Calculated properties

When monoclinic Ag₂ZnSiS₄(010) on hexagonal SrTa₄O₁₁(101̄2) is calculated with r2SCAN+rVV10, the shortest distance across is 1.89 Å.

When cubic ZnAl₂O₄(111) on monoclinic Nb₂O₅(100) is calculated with r2SCAN+rVV10, the shortest distance across is 1.82 Å.

We ran r2SCAN+rVV10 on I-4 Zr3Te(110) on Fm-3m Rb2O(110) and found that its shortest distance across is 1.93 Å and its interface dipole is 2.61 eV.

When orthorhombic Fe₃C(110) on rhombohedral RbYS₂(101̄4) is calculated with r2SCAN+rVV10, the shortest distance across is 2.26 Å and the interface dipole is 1.65 eV.